Simulation summary

* VZrO4 in P-3m1: DFT-LDA unit-cell volume (Z = 1) 71.38 Å³
* Zn4PtHf in P6/mmm: MACE-MPA-0 (machine-learned potential) unit-cell volume (6 atoms) 93.19 Å³
* GaSb (gallium antimonide): GGA-PBEsol unit-cell volume (8 atoms) 228.8 Å³
* PbTiSr2O6 in I4/m: MACE-MPA-0 (machine-learned potential) unit-cell volume (20 atoms) 274.2 Å³
* Sn2HgCdPbS5 in I4mm: r²SCAN+rVV10 (remark: doubtful: the cells may differ in a second way, such as a distortion that only some of them made, so their differences needn't come from the stated change) unit-cell volume (20 atoms) 463.7 Å³
* V3TaP2 in I4mm: HSE12s unit-cell volume (Z = 2) 157.4 Å³
* Au4Pd6EuLa in Immm: MACE-MPA-0 (machine-learned potential) unit-cell volume 478.8 Å³, number of formula units Z 2
* CoFeMg in Imma: r²SCAN unit-cell volume (12 atoms) 166.8 Å³
* TiFe11Ni12O32 in R3m: r²SCAN+U unit-cell volume (hexagonal axes) 1729 Å³, number of atoms in the cell 168
* D022 Ni3Mo: r²SCAN unit-cell volume 92.45 Å³, number of atoms in the cell 8
* WAgCs2Br6 in Fm-3m: r²SCAN+rVV10 unit-cell volume 1264 Å³, number of atoms in the cell 40
* MnBe2F6 in I4/mmm: r²SCAN+U unit-cell volume (Z = 4) 844.9 Å³
* W2Ti3Si3 in P6_3/mcm: r²SCAN unit-cell volume (16 atoms) 241.4 Å³
* CuGeAsS in R3m: vdW-DF-cx unit-cell volume (hexagonal axes) 246.1 Å³, number of formula units Z 3, volume per atom 20.51 Å³
* GeSbTe3 in Cm: rev-vdW-DF2 unit-cell volume (Z = 2) 300.4 Å³, volume per atom 30.04 Å³
* BePtSi in Pnma: r²SCAN unit-cell volume (12 atoms) 158.5 Å³